Formula, Space group, Functional, Result
Sr8Ca2Ag, Immm, DFT (r2SCAN), volume of the conventional unit cell (Z = 2) 1086 Å³
Ta, Fm-3m, DFT (r2SCAN), unit cell volume (4 atoms) 74.75 Å³; volume per atom 18.69 Å³
LiNi2IO6, R3, PET-OMat-S (machine-learned potential), unit cell volume (hexagonal axes) 326.2 Å³; number of atoms in the cell 30
PdCo, P4/mmm, DFT (r2SCAN), unit cell volume 26.24 Å³; number of atoms in the cell 2; volume per atom 13.12 Å³
Al2TaTi, P2/m, EAM (force field), cell volume V (Z = 1) 70.04 Å³
Rb2TaNbO6, Pm, MACE-MPA-0+D3(BJ) (machine-learned potential), unit cell volume (10 atoms) 136.9 Å³; volume per atom 13.69 Å³
lithium cobaltate, Pmmn, DFT (r2SCAN), unit-cell volume 63.84 Å³; number of formula units Z 2
Cs2KMoF6, Fm-3m, hybrid DFT (HSE06), unit cell volume 799.5 Å³; number of atoms in the cell 40
carborundum, P-4m2, MS-B86bl, cell volume V (Z = 4) 84.62 Å³
CoTeBr, P2_1/m, vdW-DF2, unit cell volume (6 atoms) 152.4 Å³
WTiO4, C2/m, DFT (r2SCAN), conventional cell volume 256.8 Å³; number of atoms in the cell 24
ordered K0.5Li0.5NbO3, R3, DFT (LDA), unit cell volume (hexagonal axes) 428.0 Å³; number of atoms in the cell 30; volume per atom 14.27 Å³
ScSrBaSbO6, Cm, DFT (PBEsol), unit-cell volume 267.0 Å³; number of formula units Z 2; volume per atom 13.35 Å³
palladium(IV) fluoride, Fdd2, DFT (r2SCAN), unit-cell volume (Z = 8) 500.0 Å³
Ga2ScLuO6, P-3m1, DFT (PBEsol), unit-cell volume 113.5 Å³; number of formula units Z 1
ZrSn2PtSe8, C2/m, DFT (r2SCAN), cell volume V 629.2 Å³; number of atoms in the cell 24